First-principles data

Task: estimate the r2SCAN+rVV10 result for tetragonal Ag1 Al1 Se4 Zn2 (#121).
Answer: total spin moment 0.00 μB per formula unit

Task: estimate the r2SCAN result for orthorhombic Ni2 Rh1 Y6 (#71).
Answer: magnetic moment 0.00 μB/formula unit

Q: What does HSEsol give for stannite Ag2CdGeSe4?
A: The total spin moment per formula unit is 0.00 μB.

Q: What does r2SCAN give for TiVMoTe4 (Cm)?
A: The magnetic moment is 0.00 μB/formula unit.